Simulation summary

Formula  Symmetry  Theory  Result
ScTiGa6  P4/mmm  DFT-r2SCAN  color coordinate L* 83; CIE a* -3; CIE b* 2; C*_ab 4
YMn6Sn6  P6/mmm  DFT-r2SCAN  bulk modulus B 58 GPa